At the DFT-PBEsol level, trigonal ordered HfTa1.5Nb0.5C3 (space group P-3m1) shows a bulk modulus of 308 GPa.

At the DFT (r2SCAN) level, tetragonal ZnBeO2 (space group I-42d) shows a bulk modulus of 183 GPa.

According to DFT (r2SCAN), cubic Ba2InOsO6 (space group Fm-3m) has a bulk modulus of 161 GPa.

According to DFT (r2SCAN), LaPd4Pt2 (space group I4/mmm) has a bulk modulus of 163 GPa.

At the DFT-PBEsol level, cubic Zn2Ge (space group Fm-3m) shows a bulk modulus of 72 GPa.

At the DFT (r2SCAN) level, NiOs (space group P4/mmm) shows a bulk modulus of 324 GPa.

At the r²SCAN+rVV10 level, monoclinic La6GeP2S3 (space group C2/m) shows a bulk modulus of 78 GPa.

At the DFT (r2SCAN) level, rhombohedral Ir2S3 (space group R-3c) shows a bulk modulus of 181 GPa.

At the DFT (r2SCAN) level, rhombohedral Ti2Au2C (space group R-3m) shows a bulk modulus of 156 GPa.

According to r²SCAN+U, CaCoTi2O6 (space group P42/nmc) has a bulk modulus of 212 GPa.

At the DFT (r2SCAN) level, Sr2CuF7 (space group C2/c) shows a bulk modulus of 36 GPa.

At the DFT (r2SCAN) level, Cs2PbGe (space group I41cd) shows a bulk modulus of 12 GPa.

At the DFT-PBEsol level, tetragonal V2Pd5Pt (space group I4/mmm) (remark: not the ground state) shows a bulk modulus of 223 GPa.

At the DFT (r2SCAN) level, rhombohedral Na4YSb3Se8 (space group R-3m) shows a bulk modulus of 40 GPa.

According to DFT (r2SCAN), Ba6ZnRu2O12 (space group C2/m) has a bulk modulus of 100 GPa.

According to rVV10, triclinic PN2Br5 (space group P1) has a bulk modulus of 6 GPa.

According to DFT (r2SCAN), hexagonal HfRh6Ge4 (space group P-6m2) has a bulk modulus of 210 GPa.

At the DFT (r2SCAN) level, Pd8Au2Al (space group C2/m) shows a bulk modulus of 177 GPa.

According to DFT (r2SCAN), LiScSiO4 (space group Pnma) has a bulk modulus of 113 GPa. In experiments on LiScSiO4 (Pnma), the bulk modulus is 118 GPa (olivine, single crystal, 300 K, isothermal, K' fixed at 4, high-pressure X-ray diffraction).

At the r²SCAN+rVV10 level, tetragonal ordered SrBr1.6Cl0.4 (space group P4/n) shows a bulk modulus of 31 GPa.

At the r²SCAN+rVV10 level, trigonal HgHfSe2 (space group P-3m1) shows a bulk modulus of 26 GPa.

According to hybrid DFT (HSE06), orthorhombic Ti2NbAl9 (space group Fmmm) has a bulk modulus of 122 GPa.

According to DFT (r2SCAN), tetragonal PtZnGa (space group P42/mmc) has a bulk modulus of 127 GPa.

At the r²SCAN+rVV10 level, monoclinic In2Sn2Te5 (space group C2/m) shows a bulk modulus of 24 GPa.